Calculations on hexagonal TiO2 (titanium dioxide) [P6_222] with PBEsol+U yield a unit cell volume (Z = 3) of 181.8 Å³.